r2SCAN+rVV10 gives NaAgMg2Br6 (C2/c) a volume of 29.1 Å³ per atom.
r2SCAN+rVV10 gives GeBPO5 (P2_1/c) a volume of 11.5 Å³ per atom.
DFT-r2SCAN predicts that Y3Al (Pm-3m) has a volume of 27.4 Å³ per atom.
SevenNet-0 (machine-learned potential) gives LaYNi4Ga2 (P-6m2) (+2.4% biaxial strain in the (0001) plane) a volume of 17.7 Å³ per atom.